First-principles data

PbO2 (I41/amd) by r2SCAN => lowest zone-center optical phonon frequency (negative if imaginary) 91.49 cm⁻¹
Pb₂Ge₃C (Cm, monoclinic) by LDA => lowest zone-center optical phonon frequency (negative if imaginary) 47.63 cm⁻¹
HgP₂ (P6₃/mmc, hexagonal), at a pressure of 4 GPa by HSE06+D3(BJ) => lowest zone-center optical phonon frequency (negative if imaginary) 22.88 cm⁻¹
L21 GaMnCo₂, +0.8% uniaxial deformation along [110] by MACE-MPA-0 (machine-learned potential) => lowest zone-center optical phonon frequency (negative if imaginary) 202.5 cm⁻¹
Ta2Si3C4Ge (I-4m2) by PBEsol => lowest zone-center optical phonon frequency (negative if imaginary) 53.44 cm⁻¹
FeB-type manganese monoboride (Pnma, orthorhombic), +1% (100) biaxial strain by r2SCAN => lowest zone-center optical phonon frequency (negative if imaginary) 247.6 cm⁻¹
Sn₅Si₂C (P3m1, trigonal) by GFN1-xTB (tight binding) => lowest zone-center optical phonon frequency (negative if imaginary) -34.77 cm⁻¹
TaAg2Ga3 (P4mm) by SOGGA11 => lowest zone-center optical phonon frequency (negative if imaginary) 18.63 cm⁻¹